Calculated properties

Tl2PdBr2Cl2 (Cmmm); HSE06; calculated band-gap energy 1.59 eV
Eu2Si5N8 (Pmn21); HSE06; calculated band-gap energy 2.49 eV
Ba2TeH2 (I4/mmm); HSE06; calculated band-gap energy 2.44 eV
YCoF6 (R-3), using the InCoF6 cell parameters; PBEsol; calculated band-gap energy 0.00 eV
glauberite Na2Ca(SO4)2; HSE06; calculated band-gap energy 7.61 eV
C13H10Br2N2 (C2/c); HSE06; calculated band-gap energy 4.48 eV
Ag2InAlO4 (P-3m1); an optimally tuned hybrid with spin-orbit coupling; calculated band-gap energy 2.88 eV
Rb2ZnCdAs2 (P-4m2), using the Cs2ZnCdAs2 cell parameters; HSE06; calculated band-gap energy 0.47 eV